Crystal; Space group; System; Theory; Result
HfTiGe2Sb2; P4mm; -; r2SCAN; volume 19.8 Å³/atom
Fr2NaInF6; Fm-3m; (110) surface, 9.5 Å film; HISS; calculated band gap 7.76 eV